## Ba3AuAl4 in Pmmn
r2SCAN results
ε2 at 3 eV excluding the intraband (Drude) term: 10
ε2 at 5 eV excluding the intraband (Drude) term: 4.6

## Mg3ZnGa12 in P4/mmm
r2SCAN results
ε2 at 3 eV excluding the intraband (Drude) term: 6.7
ε2 at 5 eV excluding the intraband (Drude) term: 1.6

## C12H12CdCl2N2O2 in P-1
r2SCAN+rVV10 results
average net Bader charge per N atom: -1.24 e
average net Bader charge per H atom: 0.07 e
average net Bader charge per Cd atom: 1.25 e
average net Bader charge per C atom: 0.33 e
average net Bader charge per O atom: -1.12 e
average net Bader charge per Cl atom: -0.67 e

## HoWO4Cl in C2/m
r2SCAN results
remark: without LO-TO splitting
ω_max(Γ): 1004 cm⁻¹